DFT results

Compound & Space group & Theory & Result \\
\hline
V$_5$Zn & C2/m & r2SCAN meta-GGA & interband ε2 (0.5 eV) 116; interband ε2 (0.75 eV) 72; interband ε2 (1 eV) 51; interband ε2 (1.25 eV) 40; interband ε2 (1.5 eV) 32; interband ε2 (2 eV) 25 \\
Mg$_4$IrAu$_3$ & P4/mmm & r2SCAN meta-GGA & interband ε2 (3 eV) 6.1; interband ε2 (5 eV) 3.0 \\
HfTaNiP & P21/m & r2SCAN meta-GGA & interband ε2 (0.5 eV) 40; interband ε2 (0.75 eV) 32; interband ε2 (1 eV) 27; interband ε2 (1.25 eV) 21; interband ε2 (1.5 eV) 18; interband ε2 (2 eV) 17 \\
Ba$_4$Se$_2$BrCl & P2/m & r2SCAN+rVV10 & interband ε2 (0.5 eV) 2.0; interband ε2 (0.75 eV) 1.0; interband ε2 (1 eV) 0.47; interband ε2 (1.25 eV) 0.33; interband ε2 (1.5 eV) 0.33; interband ε2 (2 eV) 0.34 \\
Hf$_4$Rh$_{12}$P & Im$\bar{3}$m & r2SCAN meta-GGA & interband ε2 (3 eV) 25; interband ε2 (5 eV) 9.2 \\
Pd$_2$PtBi$_6$ & P$\bar{3}$1m & r2SCAN+rVV10 & interband ε2 (0.5 eV) 122; interband ε2 (0.75 eV) 66; interband ε2 (1 eV) 51; interband ε2 (1.25 eV) 52; interband ε2 (1.5 eV) 38; interband ε2 (2 eV) 24 \\
Ti$_8$C$_3$P$_2$N$_3$ & P$\bar{3}$m1 & r2SCAN meta-GGA & interband ε2 (0.5 eV) 96; interband ε2 (0.75 eV) 53; interband ε2 (1 eV) 40; interband ε2 (1.25 eV) 34; interband ε2 (1.5 eV) 36; interband ε2 (2 eV) 14 \\
Ni$_2$RhAu & P4/mmm & r2SCAN meta-GGA & interband ε2 (3 eV) 12; interband ε2 (5 eV) 5.0 \\
YZr3Al8 & P3m1 & r2SCAN meta-GGA & interband ε2 (0.5 eV) 58; interband ε2 (0.75 eV) 44; interband ε2 (1 eV) 41; interband ε2 (1.25 eV) 38; interband ε2 (1.5 eV) 29; interband ε2 (2 eV) 26 \\
Pd$_8$GeBi$_2$ & C2/m & r2SCAN meta-GGA & interband ε2 (0.5 eV) 90; interband ε2 (0.75 eV) 62; interband ε2 (1 eV) 45; interband ε2 (1.25 eV) 31; interband ε2 (1.5 eV) 26; interband ε2 (2 eV) 18 \\
La$_2$RhSi & P2$_1$/m & r2SCAN meta-GGA & interband ε2 (3 eV) 14; interband ε2 (5 eV) 8.4 \\
Ni$_2$AgSi$_4$ & R$\bar{3}$m & r2SCAN meta-GGA & interband ε2 (3 eV) 15; interband ε2 (5 eV) 8.9 \\
Na$_3$AgIn$_2$ & Fd$\bar{3}$m & r2SCAN meta-GGA & interband ε2 (0.5 eV) 62; interband ε2 (0.75 eV) 44; interband ε2 (1 eV) 52; interband ε2 (1.25 eV) 29; interband ε2 (1.5 eV) 24; interband ε2 (2 eV) 12 \\
Lu$_3$C$_2$H & Immm & r2SCAN meta-GGA & interband ε2 (3 eV) 8.9; interband ε2 (5 eV) 5.3 \\
TlCu$_4$S$_3$ & P4/mmm & r2SCAN meta-GGA & interband ε2 (3 eV) 4.8; interband ε2 (5 eV) 5.6 \\
Hf$_6$InN & R$\bar{3}$ & r2SCAN meta-GGA & interband ε2 (0.5 eV) 48; interband ε2 (0.75 eV) 45; interband ε2 (1 eV) 32; interband ε2 (1.25 eV) 26; interband ε2 (1.5 eV) 26; interband ε2 (2 eV) 20 \\
Fe$_{2}$HoB$_{2}$ & I4/mmm & r2SCAN meta-GGA & interband ε2 (3 eV) 14; interband ε2 (5 eV) 8.1 \\
Sr$_2$MgPt$_4$Sn$_3$ & P$\bar{4}$m2 & r2SCAN meta-GGA & interband ε2 (0.5 eV) 75; interband ε2 (0.75 eV) 48; interband ε2 (1 eV) 29; interband ε2 (1.25 eV) 19; interband ε2 (1.5 eV) 16; interband ε2 (2 eV) 8.8 \\
ZrAuZnGa & Pmmm & r2SCAN meta-GGA & interband ε2 (0.5 eV) 43; interband ε2 (0.75 eV) 32; interband ε2 (1 eV) 25; interband ε2 (1.25 eV) 19; interband ε2 (1.5 eV) 17; interband ε2 (2 eV) 14 \\
Hf$_3$Ni$_2$Zn$_3$ & P$\bar{6}$2m & r2SCAN meta-GGA & interband ε2 (0.5 eV) 54; interband ε2 (0.75 eV) 30; interband ε2 (1 eV) 31; interband ε2 (1.25 eV) 24; interband ε2 (1.5 eV) 27; interband ε2 (2 eV) 21 \\
Tm$_2$Ni$_2$Sn & P4/mbm & r2SCAN meta-GGA & interband ε2 (0.5 eV) 51; interband ε2 (0.75 eV) 59; interband ε2 (1 eV) 31; interband ε2 (1.25 eV) 27; interband ε2 (1.5 eV) 26; interband ε2 (2 eV) 19 \\
Sc$_3$Sn$_2$ & P4/mbm & r2SCAN meta-GGA & interband ε2 (3 eV) 11; interband ε2 (5 eV) 10 \\
Zr$_3$S & Cmcm & r2SCAN meta-GGA & interband ε2 (0.5 eV) 67; interband ε2 (0.75 eV) 47; interband ε2 (1 eV) 36; interband ε2 (1.25 eV) 33; interband ε2 (1.5 eV) 33; interband ε2 (2 eV) 25 \\
SrPt5Si2 & Immm & r2SCAN meta-GGA & interband ε2 (0.5 eV) 39; interband ε2 (0.75 eV) 37; interband ε2 (1 eV) 38; interband ε2 (1.25 eV) 29; interband ε2 (1.5 eV) 26; interband ε2 (2 eV) 18 \\
SnGe$_7$ & P$\bar{4}$3m & r2SCAN meta-GGA & interband ε2 (3 eV) 17; interband ε2 (5 eV) 12 \\
Ca3ScSe4 & P4/mmm & r2SCAN meta-GGA & interband ε2 (3 eV) 0.27; interband ε2 (5 eV) 7.2 \\
YNi2Zn10 & Fmmm & r2SCAN meta-GGA & interband ε2 (3 eV) 16; interband ε2 (5 eV) 7.3 \\
NbCrRuZn & F$\bar{4}$3m & r2SCAN meta-GGA & interband ε2 (0.5 eV) 13; interband ε2 (0.75 eV) 13; interband ε2 (1 eV) 21; interband ε2 (1.25 eV) 41; interband ε2 (1.5 eV) 46; interband ε2 (2 eV) 28 \\
Mg$_6$Cu$_2$In & Immm & r2SCAN meta-GGA & interband ε2 (0.5 eV) 141; interband ε2 (0.75 eV) 128; interband ε2 (1 eV) 80; interband ε2 (1.25 eV) 46; interband ε2 (1.5 eV) 34; interband ε2 (2 eV) 15 \\
Rh2SnSb & Pmn21 & r2SCAN meta-GGA & interband ε2 (3 eV) 14; interband ε2 (5 eV) 12 \\
CaAl & Pbcm & r2SCAN meta-GGA & interband ε2 (0.5 eV) 61; interband ε2 (0.75 eV) 48; interband ε2 (1 eV) 35; interband ε2 (1.25 eV) 27; interband ε2 (1.5 eV) 24; interband ε2 (2 eV) 16 \\
CaAg$_4$Ga$_2$ & R$\bar{3}$m & r2SCAN meta-GGA & interband ε2 (0.5 eV) 86; interband ε2 (0.75 eV) 68; interband ε2 (1 eV) 49; interband ε2 (1.25 eV) 26; interband ε2 (1.5 eV) 18; interband ε2 (2 eV) 7.6 \\